## CuGeF4 (space group C2/c)
PET-OMat-S (machine-learned potential) results
unit cell volume: 330.6 Å³
number of formula units Z: 4

## Cu2AuBr3 (space group P3m1)
DFT (LDA) results
unit cell volume (Z = 2): 267.1 Å³
volume per atom: 22.26 Å³